DFT results

crystal  space group  method  reflectance at 450 nm [%]  reflectance at 550 nm [%]  reflectance at 633 nm [%]  reflectance at 650 nm [%]
Ba2PdPt4Ga3  P-4m2  DFT-r2SCAN  50  49  52  51